DFT results

At the r2SCAN+rVV10 level, AcLiNI [R3m] shows a field gradient Vzz (N) of -0.018 ×10²¹ V/m², a field gradient's asymmetry (N) of 0.00, a quadrupole coupling size (N) of 0.0090 MHz, a highest NQR line (N) of 0.0068 MHz, a field gradient Vzz (I) of 9.20 ×10²¹ V/m² and a field gradient's asymmetry (I) of 0.00. At the r2SCAN+rVV10 level, SnMgAsP [Cc] shows a field gradient Vzz (Mg) of 0.54 ×10²¹ V/m², a field gradient's asymmetry (Mg) of 0.43, a quadrupole coupling size (Mg) of 2.62 MHz, a highest NQR line (Mg) of 0.761 MHz, a field gradient Vzz (Sn) of 0.46 ×10²¹ V/m² and a field gradient's asymmetry (Sn) of 0.34.